First-principles data

Task: estimate the r²SCAN result for WPd2 (Immm).
Answer: bare Drude plasma energy 5.56 eV, smallest principal Drude plasma energy ħω_p 3.93 eV, fraction of incident sunlight absorbed by an opaque specimen 39 %, T_lum (film thickness 10 nm) 16 % and mean interband ε″ (800–2500 nm) 34